DFT results

Sm3NiSi2 [Pnma], (001) surface, no spin / GGA-PBEsol / specific surface energy 1.20 J/m2
Y<sub>3</sub>Pd<sub>4</sub> (11-20) surface [R-3, No. 148], top layer Pd, then Y / r2SCAN meta-GGA / specific surface energy 1.29 J/m2
Ba3Sn2 [P4/mbm], (201) surface / r2SCAN meta-GGA / specific surface energy 0.47 J/m2
Si2Te [Cmcm], (010) surface / r²SCAN+rVV10 / specific surface energy 0.17 J/m2
Ta4NbIr5 [P4/mmm], (110) surface, 8.1 Å film / rev-vdW-DF2 (remark: doubtful: it includes the strain energy of another functional's geometry) / specific surface energy 3.25 J/m2
RhNiCu4 [P4/mmm], (110) surface, 5.4 Å film / mBEEF (remark: doubtful: it includes the strain energy of another functional's geometry) / specific surface energy 1.67 J/m2
La<sub>8</sub>Ge<sub>5</sub>Se (0 0 1) surface [I-4, No. 82] / r2SCAN meta-GGA / specific surface energy 0.90 J/m2
Zn<sub>5</sub>SeTe<sub>4</sub> (0 1 0) surface [Cm, No. 8], 6.4 Å thick / GGA-PBEsol / specific surface energy 0.36 J/m2
BiCuPdS<sub>3</sub> (1 0 0) surface [P2<sub>1</sub>2<sub>1</sub>2<sub>1</sub>, No. 19], top layer Bi, then half a plane of S, Bi, Cu, 2 Pd, Cu and 6 S / r2SCAN meta-GGA / specific surface energy 0.47 J/m2
DyPSe4 [P-1], (010) surface / r2SCAN meta-GGA / specific surface energy 0.13 J/m2
Li<sub>6</sub>LaAs<sub>3</sub> (0001) surface [R-3m, No. 166] / r2SCAN meta-GGA (remark: may be polar) / specific surface energy 0.81 J/m2
Ta<sub>3</sub>BeB<sub>5</sub> (1 0 6) surface [Amm2, No. 38] / r2SCAN meta-GGA / specific surface energy 2.25 J/m2
TiPd<sub>2</sub> (0 0 1) surface [I4/mmm, No. 139], top layer Pd, then Ti / r2SCAN meta-GGA / specific surface energy 1.80 J/m2
Heusler Au2ZrIn [Fm-3m], (331) surface / r²SCAN+rVV10 / specific surface energy 1.36 J/m2
ScZrBi (0 0 1) surface [I4/mmm, No. 139] / r²SCAN+rVV10 / specific surface energy 0.88 J/m2
Al5Ni2Ho(001) slab [Immm], ISPIN = 1 / r2SCAN meta-GGA / specific surface energy 1.70 J/m2